{"formula": "β-ZnP₂", "case": "at 600 K", "xc": "r²SCAN", "lattice thermal conductivity [W/(m K)]": 8.4, "isotopically pure lattice thermal conductivity [W/(m K)]": 8.5, "lattice thermal conductivity in 100 nm grains [W/(m K)]": 3.6, "lattice thermal diffusivity [mm²/s]": 4.2, "isochoric heat capacity [MJ/(m³ K)]": 2.02, "heat capacity weighted anharmonic linewidth percent of frequency": 2.0}
{"formula": "TiSc₂CoO₆", "sg": "R3, No. 146", "case": "at 300 K", "xc": "r2SCAN+U", "lattice thermal conductivity [W/(m K)]": 8.2, "isotopically pure lattice thermal conductivity [W/(m K)]": 8.2, "lattice thermal conductivity in 100 nm grains [W/(m K)]": 5.2, "lattice thermal diffusivity [mm²/s]": 2.9, "isochoric heat capacity [MJ/(m³ K)]": 2.87, "heat capacity weighted anharmonic linewidth percent of frequency": 2.0}
{"formula": "D019 InNi₃", "case": "at 300 K", "xc": "r²SCAN", "remark": "metallic, and in good metals electrons carry most of the heat; the lattice part leaves out scattering by electrons, so may be too high", "lattice thermal conductivity (a) [W/(m K)]": 4.2, "lattice thermal conductivity (b) [W/(m K)]": 4.2, "lattice thermal conductivity (c) [W/(m K)]": 6.8}
{"formula": "Eu3(BO3)2", "sg": "C2/c", "case": "at 300 K", "xc": "r²SCAN", "lattice thermal conductivity [W/(m K)]": 2.7, "isotopically pure lattice thermal conductivity [W/(m K)]": 2.8, "lattice thermal conductivity in 100 nm grains [W/(m K)]": 2.0, "lattice thermal diffusivity [mm²/s]": 1.2, "isochoric heat capacity [MJ/(m³ K)]": 2.18, "heat capacity weighted anharmonic linewidth percent of frequency": 2.4}